[r²SCAN] monoclinic Li4VO4Cl (P21, #4): volume of the unit cell = 237.0 Å³, number of formula units Z = 2